Simulation summary

Formula; Symmetry; System; Functional; Remark; Result
monoclinic HfO2; P21/c, No. 14; silicon–titanium defect pair (Si_Hf–Ti_Hf); PBE0; "some electrons of Si_Hf–Ti_Hf(-3) may be the host's own; some electrons of Si_Hf(-2) may be the host's own"; pairing energy (energy cost of separating the pair) for Si_Hf^{-2} + Ti_Hf^{-1} ⇌ (Si_Hf–Ti_Hf)^{-3} -0.09 eV
diamond cubic Si; Fd-3m; S on Si's site next to interstitial N; r2SCAN; -; "pairing energy (energy cost of separating the pair) for S_Si^{+1} + N_i^{0} ⇌ (S_Si–N_i)^{+1} 1.69 eV; pairing energy (energy cost of separating the pair) for S_Si^{+1} + N_i^{-1} ⇌ (S_Si–N_i)^{0} 1.52 eV"